First-principles data

MgThSbN [P4/nmm], temperature: 300
functional: PET-MAD, anharmonic (SCPH), at 300 K, on a structure that the potential relaxed and DFT didn't
equilibrium volume at room temperature (SCPH, MLIP): 22.88 A^3/atom
vibrational entropy at 300 K by SCPH in a learned potential: 128.0 J/(mol K)

C14 Laves phase Tc2Sc [P6_3/mmc], temperature: 300
functional: PET-OMAD, anharmonic (SCPH), at 300 K, on a structure that the potential relaxed and DFT didn't
equilibrium volume at room temperature (SCPH, MLIP): 16.54 A^3/atom
vibrational entropy at 300 K by SCPH in a learned potential: 93.0 J/(mol K)

Ag2SrCaCl6 [R-3], temperature: 300
functional: PET-OMAD, anharmonic (SCPH), at 300 K (on a structure that the potential relaxed and DFT didn't)
equilibrium volume at room temperature (SCPH, MLIP): 26.96 A^3/atom
vibrational entropy at 300 K by SCPH in a learned potential: 425 J/(mol K)

GeB5O7F3 [Cc], temperature: 300
functional: PET-MAD, anharmonic (SCPH), at 300 K, on a structure that the potential relaxed and DFT didn't
equilibrium volume at room temperature (SCPH, MLIP): 10.79 A^3/atom
vibrational entropy at 300 K by SCPH in a learned potential: 219 J/(mol K)

CsBiF4 [R-3m], temperature: 300
functional: PET-OMAD, anharmonic (SCPH), at 300 K (on a structure that the potential relaxed and DFT didn't)
equilibrium volume at room temperature (SCPH, MLIP): 20.02 A^3/atom
vibrational entropy at 300 K by SCPH in a learned potential: 220.2 J/(mol K)

K2Dy3O10B3 [Cm], temperature: 300
functional: PET-OMat, anharmonic (SCPH), at 300 K, on a structure that the potential relaxed and DFT didn't
equilibrium volume at room temperature (SCPH, MLIP): 13.80 A^3/atom
vibrational entropy at 300 K by SCPH in a learned potential: 369 J/(mol K)

Al2NaKTe4 [I422], temperature: 300
functional: PET-OMAD, anharmonic (SCPH), at 300 K, on a structure that the potential relaxed and DFT didn't
equilibrium volume at room temperature (SCPH, MLIP): 30.36 A^3/atom
vibrational entropy at 300 K by SCPH in a learned potential: 333.6 J/(mol K)

W3HfO8 [P3m1], temperature: 300
functional: PET-MAD, anharmonic (SCPH), at 300 K, on a structure that the potential relaxed and DFT didn't
equilibrium volume at room temperature (SCPH, MLIP): 11.66 A^3/atom
vibrational entropy at 300 K by SCPH in a learned potential: 209 J/(mol K)

ScTaO4 (scandium tantalate) [I4_1md], temperature: 300
functional: PET-OMAD, anharmonic (SCPH), at 300 K (on a structure that the potential relaxed and DFT didn't)
equilibrium volume at room temperature (SCPH, MLIP): 11.87 A^3/atom
vibrational entropy at 300 K by SCPH in a learned potential: 111.6 J/(mol K)

Al4LaBa [P6/mmm], temperature: 300
functional: PET-MAD, anharmonic (SCPH), at 300 K, on a structure that the potential relaxed and DFT didn't
equilibrium volume at room temperature (SCPH, MLIP): 28.27 A^3/atom
vibrational entropy at 300 K by SCPH in a learned potential: 208.8 J/(mol K)

NpUSe5 [P4_2mc], temperature: 300
functional: PET-OMat, anharmonic (SCPH), at 300 K, on a structure that the potential relaxed and DFT didn't
equilibrium volume at room temperature (SCPH, MLIP): 23.39 A^3/atom
vibrational entropy at 300 K by SCPH in a learned potential: 298.2 J/(mol K)

PbBrCl (lead bromochloride) [Pmn2_1], temperature: 300
functional: PET-OMAD, anharmonic (SCPH), at 300 K (on a structure that the potential relaxed and DFT didn't)
equilibrium volume at room temperature (SCPH, MLIP): 31.41 A^3/atom
vibrational entropy at 300 K by SCPH in a learned potential: 147.9 J/(mol K)

AcCs2IO6 [Fm-3m], temperature: 300
functional: PET-MAD, anharmonic (SCPH), at 300 K, on a structure that the potential relaxed and DFT didn't
equilibrium volume at room temperature (SCPH, MLIP): 17.29 A^3/atom
vibrational entropy at 300 K by SCPH in a learned potential: 252 J/(mol K)

KSn3SbTe5 [Cm], temperature: 300
functional: PET-OMAD, anharmonic (SCPH), at 300 K (on a structure that the potential relaxed and DFT didn't)
equilibrium volume at room temperature (SCPH, MLIP): 32.82 A^3/atom
vibrational entropy at 300 K by SCPH in a learned potential: 504 J/(mol K)

AlPt2Y [P6_3/mmc], temperature: 300
functional: PET-MAD, anharmonic (SCPH), at 300 K, on a structure that the potential relaxed and DFT didn't
equilibrium volume at room temperature (SCPH, MLIP): 18.96 A^3/atom
vibrational entropy at 300 K by SCPH in a learned potential: 147.6 J/(mol K)

Rb2LiScSb2 [P-4m2], temperature: 300
functional: PET-MAD, anharmonic (SCPH), at 300 K, on a structure that the potential relaxed and DFT didn't
equilibrium volume at room temperature (SCPH, MLIP): 34.33 A^3/atom
vibrational entropy at 300 K by SCPH in a learned potential: 247.8 J/(mol K)

Pt3KCsSe4 [Fmm2], temperature: 300
functional: PET-OMAD, anharmonic (SCPH), at 300 K, on a structure that the potential relaxed and DFT didn't
equilibrium volume at room temperature (SCPH, MLIP): 27.93 A^3/atom
vibrational entropy at 300 K by SCPH in a learned potential: 390.6 J/(mol K)

VTiAs [I4/mmm], temperature: 300
functional: PET-MAD, anharmonic (SCPH), at 300 K, on a structure that the potential relaxed and DFT didn't
equilibrium volume at room temperature (SCPH, MLIP): 14.97 A^3/atom
vibrational entropy at 300 K by SCPH in a learned potential: 80.1 J/(mol K)

KCaF3 [R-3c], temperature: 300
functional: PET-OMAD, anharmonic (SCPH), at 300 K (on a structure that the potential relaxed and DFT didn't)
equilibrium volume at room temperature (SCPH, MLIP): 16.94 A^3/atom
vibrational entropy at 300 K by SCPH in a learned potential: 158.0 J/(mol K)

Rh6LiSiB3 [P-6m2], temperature: 300
functional: PET-OMAD, anharmonic (SCPH), at 300 K, on a structure that the potential relaxed and DFT didn't
equilibrium volume at room temperature (SCPH, MLIP): 11.33 A^3/atom
vibrational entropy at 300 K by SCPH in a learned potential: 258 J/(mol K)

KCaBr3 (potassium calcium bromide) [R-3c], temperature: 300
functional: PET-OMAD, anharmonic (SCPH), at 300 K (on a structure that the potential relaxed and DFT didn't)
equilibrium volume at room temperature (SCPH, MLIP): 34.33 A^3/atom
vibrational entropy at 300 K by SCPH in a learned potential: 247.0 J/(mol K)

PbCdF4 [R-3m], temperature: 300
functional: PET-OMAD, anharmonic (SCPH), at 300 K (on a structure that the potential relaxed and DFT didn't)
equilibrium volume at room temperature (SCPH, MLIP): 15.34 A^3/atom
vibrational entropy at 300 K by SCPH in a learned potential: 196.2 J/(mol K)

CsCu3S2 [P-3m1], temperature: 300
functional: PET-MAD, anharmonic (SCPH), at 300 K, on a structure that the potential relaxed and DFT didn't
equilibrium volume at room temperature (SCPH, MLIP): 27.87 A^3/atom
vibrational entropy at 300 K by SCPH in a learned potential: 241.8 J/(mol K)

LiYSe2 [R-3m], temperature: 300
functional: PET-OMAD, anharmonic (SCPH), at 300 K (on a structure that the potential relaxed and DFT didn't)
equilibrium volume at room temperature (SCPH, MLIP): 22.73 A^3/atom
vibrational entropy at 300 K by SCPH in a learned potential: 140.4 J/(mol K)